[r²SCAN] octalithium plumbate in R3̄, #148, at T = 300 K: phonon frequency at 50% of cumulative κ_lat (grain size 100 nm) = 73 cm-1, phonon frequency at 90% of cumulative κ_lat (grain size 100 nm) = 269 cm-1
[r2SCAN+rVV10] TlBa3US6 in R-3c, at 300 K: phonon frequency at 50% of cumulative κ_lat (grain size 100 nm) = 39 cm-1, phonon frequency at 90% of cumulative κ_lat (grain size 100 nm) = 167 cm-1
[r2SCAN+U] Nd₂Co(SO₄)₂(TeO₃)₂ in P1̄, #2, at T = 300 K: phonon frequency at 50% of cumulative κ_lat (grain size 100 nm) = 49 cm-1
[r2SCAN+U] Sr3Mn2O7 in I4/mmm, at 300 K: phonon frequency at 50% of cumulative κ_lat (grain size 100 nm) = 115 cm-1, phonon frequency at 90% of cumulative κ_lat (grain size 100 nm) = 376 cm-1
[r²SCAN] gallium orthotantalate in Pnc2, #30, at T = 600 K: phonon frequency at 50% of cumulative κ_lat (grain size 100 nm) = 86 cm-1, phonon frequency at 90% of cumulative κ_lat (grain size 100 nm) = 376 cm-1
[r²SCAN] MnAl₂SeS₃ in P1, #1, at T = 600 K: phonon frequency at 50% of cumulative κ_lat (grain size 100 nm) = 56 cm-1, phonon frequency at 90% of cumulative κ_lat (grain size 100 nm) = 124 cm-1
[r²SCAN] AgCrSnS₄ in Imma, #74, at T = 300 K: phonon frequency at 50% of cumulative κ_lat (grain size 100 nm) = 52 cm-1, phonon frequency at 90% of cumulative κ_lat (grain size 100 nm) = 207 cm-1
[r²SCAN] MgRuIrO₆ in P3̄1c, #163, at T = 600 K: phonon frequency at 50% of cumulative κ_lat (grain size 100 nm) = 96 cm-1, phonon frequency at 90% of cumulative κ_lat (grain size 100 nm) = 242 cm-1
[r2SCAN+U] Bi₁₂VO₂₀ in I23, #197, at T = 300 K: phonon frequency at 50% of cumulative κ_lat (grain size 100 nm) = 27 cm-1, phonon frequency at 90% of cumulative κ_lat (grain size 100 nm) = 218 cm-1
[r²SCAN] ZnIrSbO₆ in P4₂nm, #102, at T = 300 K: phonon frequency at 50% of cumulative κ_lat (grain size 100 nm) = 99 cm-1, phonon frequency at 90% of cumulative κ_lat (grain size 100 nm) = 209 cm-1
[r²SCAN] lithium calcium hexafluoroaluminate in P3̄1c, #163, at T = 300 K: phonon frequency at 50% of cumulative κ_lat (grain size 100 nm) = 81 cm-1, phonon frequency at 90% of cumulative κ_lat (grain size 100 nm) = 198 cm-1
[r2SCAN+rVV10] Zn₂GeTe₄ in I4̄2m, #121, at T = 300 K: phonon frequency at 50% of cumulative κ_lat (grain size 100 nm) = 37 cm-1, phonon frequency at 90% of cumulative κ_lat (grain size 100 nm) = 70 cm-1
[r²SCAN] Y3CuGeS7 in P63, at 300 K: phonon frequency at 50% of cumulative κ_lat (grain size 100 nm) = 48 cm-1, phonon frequency at 90% of cumulative κ_lat (grain size 100 nm) = 112 cm-1
[r2SCAN+U] FeVF6 in R-3, at 600 K: phonon frequency at 50% of cumulative κ_lat (grain size 100 nm) = 89 cm-1, phonon frequency at 90% of cumulative κ_lat (grain size 100 nm) = 323 cm-1
[r²SCAN] Rb3TlIn2O6 in C2/m, at 600 K: phonon frequency at 50% of cumulative κ_lat (grain size 100 nm) = 65 cm-1, phonon frequency at 90% of cumulative κ_lat (grain size 100 nm) = 152 cm-1
[r²SCAN] KCuO in I4/mmm, #139, at T = 300 K: phonon frequency at 50% of cumulative κ_lat (grain size 100 nm) = 55 cm-1, phonon frequency at 90% of cumulative κ_lat (grain size 100 nm) = 115 cm-1